Ra2VSi2O7Cl (P4bm) by r²SCAN+U → net magnetization 0.0 μB per atom
MgZnGa6 (Fm-3m, No. 225) by PBEsol with the coupling to phonons → γ 11.38 mJ/(mol K²)
half-Heusler TiNiSb by GGA-PBEsol → average DOS within approximately ±0.2 eV of the Fermi level 1.187 states/eV per atom, Fermi velocity averaged over the Fermi surface 2.377 10⁵ m/s, Voigt–Reuss–Hill shear modulus 63.98 GPa, modulus of elasticity (Hill average) 166.6 GPa, second-order elastic constant C11 227.0 GPa, second-order elastic constant C12 96.36 GPa
GaAlN2 (I-42d) by HSE06@PBE → calculated direct gap Eg,dir 4.239 eV
D0c Pt3Al, lattice parameters set to Pt3Ga values by GGA-PBEsol → nearest-neighbor distance averaged over all atoms 2.624 Å, average distance from the Al site to its 12 nearest neighbors 2.756 Å
KI3Cl2 (Cmcm, No. 63) by r²SCAN+rVV10 → frequency of the lowest Γ-point optical mode -15 cm-1, highest optical phonon frequency for q → 0 including the nonanalytic term 260 cm-1
SrLa2Zn3Sn3 (P6_3/mcm, No. 193) by r²SCAN → maximum local magnetic moment 0.10 Bohr magnetons, μ_0M_s 0.04 T, abs((N_↑ − N_↓)/(N_↑ + N_↓)) at EF 25 %, energy of the lowest non-ferromagnetic order relative to the ferromagnetic state 3 meV per magnetic atom
cubic perovskite KMnF3 by HSE06 → net magnetization 0.0 μB per atom
Ta5W2Os2Cu (R-3m, No. 166) by GGA-PBE → volumetric mass density 17.39 g/cm^3, E_hull (compound itself excluded from the hull) 52 meV atom⁻¹, atomisation energy per atom 7.98 eV/atom, D(EF) 0.29 per eV per atom
Li5Cd (P-62m, No. 189) by phonons alone in r²SCAN, at 300 K → electron MFP at 300 K from r²SCAN 8.3 nm
PdAuSnSb (P3m1) by GGA-PBEsol → compression modulus 106 GPa
PtRuAgAl (I-4m2), on the lattice of TiRuAgAl by LDA (remark: doubtful) → maximum local spin moment 0.000 Bohr magnetons
BaOs2P2 (I4/mmm, No. 139) by isotropic Eliashberg theory in PBEsol → Tc (isotropic Migdal–Eliashberg) 0.0 K
hcp Cd (P6_3/mmc, No. 194), uniaxially strained by +0.8% along [0001] by GGA-PBEsol → lowest q = 0 optical phonon frequency ν_opt (minus sign if imaginary) 36.03 cm-1, phonon-limited basal-plane resistivity at 300 K 10.04 μΩ cm, c-axis electron-phonon resistivity at 300 K 15.51 μΩ cm, λ 0.695, electron MFP at 300 K 11.09 nm [experimental value: unstrained Cd (P63/mmc): resistivity 6.8 μΩ cm (in the basal plane, 298 K); unstrained Cd (hcp, P63/mmc): resistivity 7.79 μΩ cm (along c, 298 K), electron–phonon coupling constant 0.38]
TeO2 (P2_1/c, No. 14) by a calculation of effective masses (r²SCAN on HSE06's structure, without spin-orbit coupling) → mh* along the lightest direction 0.80 m_0, hole effective mass in the heaviest direction 3.06 m_0, splitting between the top two valence bands at the VBM 0.29 eV, smallest splitting between the lowest and next conduction bands near the conduction band minimum 0.54 eV, smallest separation ΔE_min to the next band for near-edge hole states 0.17 eV
ZrTaCN (P4/mmm, No. 123) by LDA → lowest q = 0 optical phonon frequency ν_opt (minus sign if imaginary) 181.6 cm-1
KBaZn2Ge2 (P-3m1, No. 164) by r²SCAN → ΔHf -0.3 eV/atom
YRu2Si2 (I4/mmm) by PET-OMAD-S (machine-learned potential) → compression modulus 148 GPa
B2NP (Cm, No. 8), uniaxially strained by +1.5% along [010] by PBE+D3 → E_strain 3.484 meV atom⁻¹, uniaxial stress σ (positive in tension) 7.851 GPa
W10Os2C7 (R-3m, No. 166) by r²SCAN → volumetric mass density 17.19 g/cm^3, E_hull (compound itself excluded from the hull) 99 meV atom⁻¹, atomisation energy per atom 7.89 eV/atom, D(EF) 0.31 per eV per atom
CsInSBr2 (Pnma, No. 62) by r²SCAN+rVV10 → net magnetization 0.0 μB per atom
sylvite (KCl) by r²SCAN+D3(BJ) → effective mass of electrons 0.45 m_0 [experimental value: electron mass 0.9 m_e (polaron mass, approximate, cyclotron resonance)]
B2 AuMg (Pm-3m, No. 221) by GGA-PBEsol → compression modulus 94 GPa
1T-NbS2 by r²SCAN+rVV10 → volumetric mass density 4.47 g/cm^3, E_hull (compound itself excluded from the hull) 42 meV atom⁻¹, atomisation energy per atom 5.49 eV/atom, D(EF) 0.64 per eV per atom [experimental value: NbS2 (phase not stated): cohesive energy 5.68 eV per atom; NbS2 (rhombohedral, R3m): density 4.4 g/cm³ (298 K)]
MgZn3Te4 (I-42m, No. 121) by PET-MAD-S 1.6 (machine-learned potential) → cell volume per atom 30 A^3/atom
Ba2YCuO5 (Cmcm, No. 63) by r²SCAN → net magnetization 0.0 μB per atom
AlB2-type NbB2 (P6/mmm), +1% uniaxial strain along [11-20] by PET-MAD-S 1.6 (machine-learned potential) (remark: without LO-TO splitting) → highest Γ-point phonon frequency 756 cm-1
ZnHfN2 (P3m1, No. 156) by HSE06 → calculated band gap Eg 3.4 eV
BaPd2As4 (I4/mmm, No. 139) by r²SCAN → highest Γ-point phonon frequency without LO–TO splitting 261 cm-1, min. optical phonon freq. 44 cm-1, frequency ω for in-phase motion of barium and its periodic copies 61 cm-1
AlZrN2 (P-3m1, No. 164) by GGA-PBE → average DOS within approximately ±0.2 eV of the Fermi level 0.242 states/eV per atom, Fermi velocity averaged over the Fermi surface 7.013 10⁵ m/s
NaThO(BO3) (P-6m2) by r²SCAN → net magnetization 0.0 μB per atom
BN (F-43m), -1.5% uniaxial strain along [110] by GGA-PBEsol → E_strain 3.898 meV atom⁻¹, uniaxial stress σ (positive in tension) -14.17 GPa